According to HSE06, V₂ZnK₂O₇ (P4̄2₁m, no. 113) has a calculated bandgap of 4.86 eV.

According to HISS+SOC, HgPt₂Ca₂ (Immm, no. 71) has a calculated bandgap of 0.00 eV.

At the r2SCAN level, TcSrO₃ (Pm3̄m, no. 221) shows a calculated bandgap of 1.51 eV.

At the HSE06 level, C26H48Cl2P2Pd (P1) shows a calculated bandgap of 4.39 eV.

According to HSE06, Sn₆SiS₆O₂ (Imm2, no. 44) has a calculated bandgap of 1.45 eV.

At the r2SCAN+rVV10 level, VS₂ (C2/m, no. 12) shows a calculated bandgap of 0.00 eV.

According to HSE06, AgGeON (Pmc21) has a calculated bandgap of 2.00 eV.

According to WC, PtSrTe (I4₁md, no. 109) (with the lattice vectors of BaPtTe) has a calculated bandgap of 0.00 eV.